Computed values

Compound & Symmetry & System & Functional & Remark & Result \\
\hline
CoSn-type SnFe & - & dilute S impurity & DFT (r2SCAN) & it replaces Sn & heat of solution at saturation 0.73 eV; change of volume -5.0 Å³ per solute atom; solute moment 0.2 μB \\
Na2ZnBr4 & Pnma & - & r2SCAN+rVV10 & - & field gradient Vzz (Zn) -1.22 ×10²¹ V/m²; field gradient's asymmetry (Zn) 0.18; quadrupole coupling size (Zn) 3.58 MHz; highest NQR line (Zn) 1.07 MHz \\
Ga2In2NAs3 & Cm, No. 8 & - & r2SCAN-L & doubtful: it includes the strain energy of another functional's geometry & energy of formation -0.2 eV/atom \\
RhNiMo & Imm2, No. 44 & - & DFT (r2SCAN) & - & resistivity times mean free path along worst axis 15.7 ×10⁻¹⁶ Ω m² \\
PbSr3S4 & Pmmm, No. 47 & - & r2SCAN + SOC & - & r2SCAN gap with the coupling 1.89 eV \\
La5AsS5 & C2/m, No. 12 & - & r2SCAN+rVV10 & - & reflectance (450 nm) 21 %; reflectance (550 nm) 18 %; reflectance (633 nm) 12 %; reflectance (650 nm) 11 % \\
Cu2GdO4 & C2/c, No. 15 & - & DFT (r2SCAN) & - & mean linear thermal expansion (100 K) 2.5 ppm/K; mean linear thermal expansion (200 K) 5.4 ppm/K; mean linear thermal expansion (300 K) 6.9 ppm/K; mean linear thermal expansion (400 K) 7.6 ppm/K; mean linear thermal expansion (500 K) 8.0 ppm/K; mean linear thermal expansion (700 K) 8.4 ppm/K \\
V3Pd & Cmmm & - & SevenNet-l3i5 (machine-learned potential) & - & shear modulus (Hill average) 32.03 GPa; Young's modulus (Hill average) 90.97 GPa; Poisson's ratio (Hill average) 0.420; longitudinal speed of sound in a polycrystal 5.489 km/s; transverse speed of sound in a polycrystal 2.036 km/s; elastic Debye temperature 286.0 K \\